DFT results

Formula; Symmetry; Theory; Static birefringence Δn (IPA); Static refractive index in the independent-particle approximation; lab value
ZnPtW2S8; #132; r²SCAN with independent particles and HSE06's gap, at long wavelengths; 0.379; 2.51; -
spinel cadmium iron oxide; #227; r²SCAN+U with independent particles and r²SCAN+U's gap, at long wavelengths; 0.003; 2.31; refractive index = 2.39 (at 589 nm)